First-principles data

Within DFT (PBE), δ-TaN [Fm-3m] is found to have a conventional cell volume of 86.21 Å³, a number of formula units Z of 4 and a volume per atom of 10.78 Å³.